Formula; Space group; Theory; Remark; Result
Mg5Y; P4/mmm; MEAM (force field); doubtful: it relaxed to a cell whose proportions differ from the given one's by over 8%; "volume of the unit cell 144.2 Å³; number of formula units Z 1; volume per atom 24.04 Å³"
rock-salt yttrium mononitride; -; DFT-LDA; -; "unit cell volume 111.7 Å³; number of formula units Z 4"
SrCaF4; R-3m; SevenNet-0+D3(BJ) (machine-learned potential); -; "conventional cell volume (hexagonal axes) 271.4 Å³; number of atoms in the cell 18; volume per atom 15.08 Å³"
SnSe (tin(II) selenide); P6_3/mmc; TM; -; cell volume (Z = 2) 104.5 Å³
SrCa4Mg; P4/mmm; HISS; -; cell volume (Z = 1) 256.3 Å³
In6SnBr8; R-3; r2SCAN+rVV10; -; volume of the conventional unit cell (hexagonal axes, 45 atoms) 1566 Å³
Sr4V4O11; Cmmm; r2SCAN meta-GGA; -; "conventional cell volume (38 atoms) 458.3 Å³; volume per atom 12.06 Å³"
Zr3Ir2In3; P-62m; MS2; -; conventional cell volume (Z = 1) 158.7 Å³
SrZrF6 (strontium hexafluorozirconate); P312; PET-MAD-S 1.6 (machine-learned potential); -; volume of the conventional unit cell (8 atoms) 144.5 Å³
zinc-blende cadmium(II) telluride; F-43m; DFT (PBEsol); -; unit cell volume (Z = 4) 273.7 Å³
Fe(CO3)(SO4); P-1; r2SCAN+U+rVV10; -; "unit cell volume 247.0 Å³; number of formula units Z 2; volume per atom 12.35 Å³"
ZrTiSi4; Amm2; DFT (PBEsol); -; "volume of the conventional unit cell 181.5 Å³; number of formula units Z 2"